HgRu(SO4)2 (space group P-1)
functional: HSE06 hybrid DFT
size of the largest magnetic moment inside any ruthenium atomic sphere: 0.65 μB
size of the largest magnetic moment inside any mercury atomic sphere: 0.40 μB